Simulation summary

rhombohedral MgTiO3(0001)/cubic MgS(100) heterostructure
functional: r2SCAN+rVV10 with HSE06 band edges
valence band discontinuity ΔEv (positive if higher in MgTiO3): -1.86 eV
conduction band discontinuity ΔEc (positive if higher in MgTiO3): -0.426 eV

R3m MoS2(0001) on P63/mmc MoSe2(0001)
functional: r2SCAN+rVV10 with HSE06 band edges
valence band discontinuity ΔEv (positive if higher in MoS2): -0.40 eV
conduction band discontinuity ΔEc (positive if higher in MoS2): -0.39 eV

Fm-3m LiI(100) on Pm-3m KMnF3(100)
functional: r2SCAN+rVV10 with HSE06 band edges
valence band discontinuity ΔEv (positive if higher in LiI): 0.933 eV
conduction band discontinuity ΔEc (positive if higher in LiI): 0.821 eV

cubic antiperovskite Na3OCl(100)/orthorhombic P(010) heterostructure
functional: r2SCAN+rVV10 with HSE06 band edges
valence band discontinuity ΔEv (positive if higher in Na3OCl): -1.78 eV
conduction band discontinuity ΔEc (positive if higher in Na3OCl): 1.48 eV

Fm-3m GeTe(100) on C2/m Ga2O3(100)
functional: r2SCAN+rVV10 with HSE06 band edges
valence band discontinuity ΔEv (positive if higher in GeTe): 3.19 eV
conduction band discontinuity ΔEc (positive if higher in GeTe): -0.693 eV

cubic BN(100)/t-HfO2(001) heterostructure, fit 2
functional: r2SCAN+rVV10 with HSE06 band edges
valence band discontinuity ΔEv (positive if higher in BN): 2.17 eV
conduction band discontinuity ΔEc (positive if higher in BN): 1.66 eV

C2/c BiO2(100) on F-43m GaP(110)
functional: r2SCAN+rVV10 with HSE06 band edges
valence band discontinuity ΔEv (positive if higher in BiO2): -1.09 eV
conduction band discontinuity ΔEc (positive if higher in BiO2): -0.99 eV

Ia-3 La2O3(110) on Fm-3m PbS(110)
functional: r2SCAN+rVV10 with HSE06 band edges
valence band discontinuity ΔEv (positive if higher in La2O3): -2.25 eV

cubic K2O(111)/cubic Li2Te(111) heterostructure, fit 2
functional: r2SCAN+rVV10 with HSE06 band edges
valence band discontinuity ΔEv (positive if higher in K2O): 0.467 eV
conduction band discontinuity ΔEc (positive if higher in K2O): 0.763 eV

B3 BeTe(110)/tetragonal AlInP2(112) [zincblende (110)] heterostructure
functional: r2SCAN+rVV10
remark: not checked against measurements
valence band discontinuity ΔEv (positive if higher in BeTe): 0.45 eV
conduction band discontinuity ΔEc (positive if higher in BeTe): 0.68 eV

tetragonal CdSnP2(101)/rhombohedral GeTe(11-20) heterostructure
functional: r2SCAN+rVV10 with HSE06 band edges
valence band discontinuity ΔEv (positive if higher in CdSnP2): -0.592 eV
conduction band discontinuity ΔEc (positive if higher in CdSnP2): -0.0984 eV

Pnma BaCl2(101) on Pnma SnSe(100)
functional: r2SCAN+rVV10 with HSE06 band edges
valence band discontinuity ΔEv (positive if higher in BaCl2): -3.27 eV
conduction band discontinuity ΔEc (positive if higher in BaCl2): 2.00 eV

trigonal GeO2(10-11)/C-type Lu2O3(100) heterostructure
functional: r2SCAN+rVV10 with HSE06 band edges
valence band discontinuity ΔEv (positive if higher in GeO2): -1.28 eV
conduction band discontinuity ΔEc (positive if higher in GeO2): -1.56 eV

cubic RbH(100)/cubic BN(110) heterostructure
functional: r2SCAN+rVV10 with HSE06 band edges
valence band discontinuity ΔEv (positive if higher in RbH): 1.20 eV
conduction band discontinuity ΔEc (positive if higher in RbH): -0.69 eV

Fm-3m Mg2Sn(110) on I-42d CuGaS2(101)
functional: r2SCAN+rVV10 with HSE06 band edges
valence band discontinuity ΔEv (positive if higher in Mg2Sn): 1.17 eV
conduction band discontinuity ΔEc (positive if higher in Mg2Sn): -0.975 eV

anti-Ruddlesden-Popper Na4OI2(001)/tetragonal SnO2(100) heterostructure, fit 3
functional: r2SCAN+rVV10 with HSE06 band edges
valence band discontinuity ΔEv (positive if higher in Na4OI2): 2.44 eV
conduction band discontinuity ΔEc (positive if higher in Na4OI2): 3.31 eV

F-43m InSb(111)A on P63/mmc WS2(0001)
functional: r2SCAN+rVV10 with HSE06 band edges
valence band discontinuity ΔEv (positive if higher in InSb): 1.04 eV

rhombohedral NaLuS2(10-11)/monoclinic SrSiO3(11-1) heterostructure
functional: r2SCAN+rVV10 with HSE06 band edges
valence band discontinuity ΔEv (positive if higher in NaLuS2): 2.48 eV
conduction band discontinuity ΔEc (positive if higher in NaLuS2): -0.73 eV

cubic MgRh2O4(110)/β-Mg2Si(110) heterostructure
functional: r2SCAN+rVV10 with HSE06 band edges
valence band discontinuity ΔEv (positive if higher in MgRh2O4): -1.44 eV
conduction band discontinuity ΔEc (positive if higher in MgRh2O4): 1.14 eV

cubic Sc4C3(100)/tetragonal AgYTe2(001) heterostructure
functional: r2SCAN+rVV10 with HSE06 band edges
valence band discontinuity ΔEv (positive if higher in Sc4C3): 1.11 eV
conduction band discontinuity ΔEc (positive if higher in Sc4C3): 0.64 eV

tetragonal K2MgH4(001)/monoclinic SrGa4O7(110) heterostructure
functional: r2SCAN+rVV10 with HSE06 band edges
valence band discontinuity ΔEv (positive if higher in K2MgH4): 1.23 eV
conduction band discontinuity ΔEc (positive if higher in K2MgH4): 1.46 eV

F-43m TiNiSn(110) on Pnma GeS(001)
functional: r2SCAN+rVV10 with HSE06 band edges
valence band discontinuity ΔEv (positive if higher in TiNiSn): 0.07 eV
conduction band discontinuity ΔEc (positive if higher in TiNiSn): -1.02 eV

Fm-3m BaF2(111) on Fdd2 Ag2O3(010), fit 2
functional: r2SCAN+rVV10 with HSE06 band edges
valence band discontinuity ΔEv (positive if higher in BaF2): -2.49 eV
conduction band discontinuity ΔEc (positive if higher in BaF2): 4.64 eV